First-principles data

[EAM (force field)] FePtPdNi (Pmm2, orthorhombic), -1.2% biaxial strain in the (100) plane: energy relative to the unstrained structure = 2.002 meV atom⁻¹, average in-plane stress (tensile positive) = -2.141 GPa
[r2SCAN+rVV10] a-Si39Sb19Te11Se31 (remark: a learned potential made the glass; this method failed its lab check; its conductivities tend to be low): harmonic Allen-Feldman heat conductivity at 300 K = 0.155 W m-1 K-1, coefficient of thermal diffusivity at 300 K = 0.121 mm²/s
[GW (G₀W₀@r2SCAN)] wolframite-type ScTaO4 (P2/c, monoclinic): calculated E_gap = 6.03 eV
[r2SCAN+rVV10] Tl2AgRuCl6 (C2/m, monoclinic): magnetization M = 0.00 μB/atom
[r2SCAN] ScMgAgAu (F-43m, cubic): elastic stiffness C11 = 122 GPa, elastic stiffness C12 = 80.4 GPa, elastic stiffness C44 = 53.1 GPa
[HSE06+SOC] CuGaS2 (Pmn21, orthorhombic), conduction-band electrons: Seebeck coefficient at 300 K and a carrier concentration of 1e+18 cm⁻³ = -276 μV/K, Seebeck coefficient at 300 K and a carrier concentration of 1e+19 cm⁻³ = -109 μV/K, Seebeck coefficient at 300 K and a carrier concentration of 1e+20 cm⁻³ = -32 μV/K
[r2SCAN] Mg2NbRh4In (P4/mmm): intraband plasma frequency = 3.47 eV, square root of the mean-square Fermi velocity = 5.46 ×10⁵ m/s, ρλ = 23.9 ×10⁻¹⁶ Ω m², smallest principal plasma frequency = 3.17 eV, max. plasma freq. = 4.00 eV, best-axis ρλ = 17.4 ×10⁻¹⁶ Ω m²
[rVV10] SiS (Cmc21, orthorhombic), 2D slab, 1 layer: cleavage energy = 0.32 J/m²
[r2SCAN] NbRhPt4 (Cmmm, orthorhombic): fractional change in magnetic moment per fractional change in volume = 10.1, hydrostatic bulk modulus = 261 GPa
[r2SCAN+rVV10] In3Se2S2 (C2/m): mean Bader basin volume V_Bader of In = 19.0 Å^3, mean Bader basin volume V_Bader of Se = 35.1 Å^3, mean Bader basin volume V_Bader of S = 30.5 Å^3
[r2SCAN] Pd8Cu3 (C2/m, monoclinic): V/N = 14.1 Å³ per atom
[r2SCAN] SnSi6C (P3m1): min. optical phonon freq. at Γ (imag. as negative) = 54.10 cm⁻¹